First-principles data

- GdBiS3 in R3c: r²SCAN+rVV10 calculated density 5.78 g/cm³, energy relative to competing phases 59 meV atom⁻¹, cohesive energy per atom 4.56 eV/atom
- Ga$_6$CrAm$_2$ in #225: r2SCAN meta-GGA DOS at E$_F$ with SOC 0.51 per eV per atom
- Ga$_6$Ca$_4$O$_{13}$ in #217: a learned potential, quasi-harmonic to first order, on a structure that the potential relaxed and DFT didn't MLIP-predicted c-axis CTE at 300 K -0.7 ppm/K
- C$_{10}$H$_{10}$K$_2$O$_8$S$_2$ in #14: r²SCAN+rVV10 linear pressure coefficient of E$_g$ -87.7 meV/GPa, calculated band gap volume deformation potential 1.56 eV, calculated volume deformation potential of the minimum direct band gap 1.56 eV, incompressibility K 17.8 GPa
- LaRh2Si2N in I4/mmm: r2SCAN meta-GGA volume 15.8 Å³ per atom
- Al$_6$NbHf in #123: r2SCAN meta-GGA average QTAIM charge of Hf 0.69 e, average QTAIM charge of Nb -0.43 e, average QTAIM charge of Al -0.04 e
- Bi$_2$Ca$_6$AsP in #14, C at the Bi position, at the allowed chemical potentials that minimize its formation energy: r²SCAN+rVV10 with HSE06 band edges formation energy in the +3 charge state with the Fermi level at the valence band maximum 3.56 eV, formation energy in the +2 charge state with the Fermi level at the valence band maximum 3.58 eV, formation energy in the 0 charge state with the Fermi level at the valence band maximum 4.28 eV, formation energy in the -1 charge state with the Fermi level at the valence band maximum 5.06 eV
- Mo$_5$Li$_4$O$_{17}$ in #2: r2SCAN meta-GGA volume 12.0 Å³ per atom
- TlCuCl2F in No. 140: r²SCAN shifted to the HSE06 gap refractive index at 589 nm (E ⊥ c) 2.26, refractive index n$_c$ at 589 nm 2.40
- Np$_2$LiK$_3$O$_6$ in #12: r2SCAN meta-GGA energy above hull (E$_{hull}$) 40 meV atom⁻¹, cohesive energy per atom 5.13 eV/atom, calculated density 5.95 g/cm³, formation energy with SOC -2.645 eV/atom
- GdZnGe in P63/mmc, (10-14) surface: r2SCAN meta-GGA work function φ 3.89 eV
- Nd$_3$Si$_2$S$_8$I in #15: r2SCAN meta-GGA (remark: without LO-TO splitting) highest-frequency Γ mode without LO–TO splitting 572 cm⁻¹
- Au$_5$Ta in #65: HSE06 hybrid DFT density of electronic states g(E) within roughly 0.2 eV on either side of the Fermi level 0.497 states/eV per atom, G$_{VRH}$ 33.38 GPa, Young's modulus E in the Hill approximation 93.82 GPa, Hill-averaged Poisson ratio 0.405, isotropic aggregate V$_P$ 3.376 km/s, speed of sound (shear waves, polycrystal) 1.347 km/s
- (100)-oriented In$_4$HgTe$_3$ surface in #12: r²SCAN+rVV10 surface energy 0.30 J/m2
- (11$\bar{2}$0)-oriented hexagonal perovskite CoRbCl$_3$ surface, 13.8 Å thick: HSE06 hybrid DFT highest spin magnetic moment among all atomic sites 2.713 μB
- K2AuBi in Cmcm: r²SCAN+rVV10 ΔE$_f$ -0.49 eV/atom
- Ag$_3$GeS$_4$ in #121: r2SCAN meta-GGA silver 4d occupation number per atom 9.7, DOS-weighted average of E − E$_F$ over occupied Ag 4d states -3.35 eV, germanium 4s occupation number per atom 1.2, DOS-weighted average of E − E$_F$ over occupied Ge 4s states -10.39 eV, germanium 4p occupation number per atom 2.2, sulfur 3p occupation number per atom 4.7
- hexagonal perovskite NiRbCl$_3$: r²SCAN+U K$_0$ 20 GPa
- Pa$_3$NaK$_4$S$_8$ in #166: r²SCAN+rVV10 total magnetic moment per atom 0.25 Bohr magnetons per atom
- (100)-oriented NiPt$_2$Mg surface in #139, 3.9 Å thick: HSE06 hybrid DFT total magnetic moment per atom 0.35 Bohr magnetons per atom
- Tl2SnI6 in Fm-3m: r2SCAN meta-GGA volume 41.5 Å³ per atom
- KRbTeBr$_4$I$_2$ in #8: HSE06 hybrid DFT K$_2$TeBr$_4$I$_2$–Rb$_2$TeBr$_4$I$_2$ mixing energy (C2/m endmembers as reference) 1.149 meV atom⁻¹
- (107)-oriented Pt$_2$Pd$_3$ surface in #139: DFT (PBEsol) work function φ 5.39 eV
- NiHfBr6 in P-31c: r²SCAN+U+rVV10 ΔE$_f$ -1.23 eV/atom